Simulation summary

TlAgNpS3 (space group Cmcm, #63), Np-237 Moessbauer spectrometry / r²SCAN / isomer shift against NpAl2 (Np): 1 mm/s
Ba3NpF10 (space group Cmcm), 237Np Mössbauer spectrum / r²SCAN / isomer shift against NpAl2 (Np): -6 mm/s